Within HSE, Ag8TiS6 (Pmn21) is found to have a calculated E_gap of 1.70 eV.